DFT results

r2SCAN gives Bi2Sc5 in Cmcm, orthorhombic an average Bader volume of Sc of 17.0 Å3 and an average Bader volume of Bi of 42.1 Å3.
r2SCAN predicts that Ga4Ni4Y3 in Immm, orthorhombic has an average Bader volume of Y of 15.6 Å3, an average Bader volume of Ni of 18.3 Å3 and an average Bader volume of Ga of 18.2 Å3.
r2SCAN+U predicts that NpPbCa2O6 in R3, rhombohedral has an average Bader volume of Ca of 12.3 Å3, an average Bader volume of Pb of 22.0 Å3, an average Bader volume of Np of 14.4 Å3 and an average Bader volume of O of 15.8 Å3.
r2SCAN+U predicts that FrMn(HSO4)(SO4)·2H2O in P1, triclinic has an average Bader volume of Fr of 41.1 Å3, an average Bader volume of Mn of 10.1 Å3, an average Bader volume of H of 1.8 Å3, an average Bader volume of S of 3.6 Å3 and an average Bader volume of O of 16.9 Å3.